Simulation summary

Q: What does SevenNet-l3i5+D3(BJ) (machine-learned potential) give for BaGeLi2SSe3 (P1)?
A: The cell volume (Z = 1) is 194.5 Å³ and the volume per atom is 24.31 Å³.

Task: estimate the r2SCAN+U result for mercuric molybdate (C2/c).
Answer: cell volume 330.5 Å³ and number of atoms in the cell 24